rhombohedral CdZnO2 (space group R3m, #160) by HSE06 → computed band gap 1.4 eV
Ca5C4S (space group Cm) by HSE06 → computed band gap 0.0 eV
CsRbRhF6 (space group P3m1) by HSE06 → computed band gap 2.4 eV
tetragonal PdGaSb (space group P4_2/mmc, #131) by HSE06 → computed band gap 0.0 eV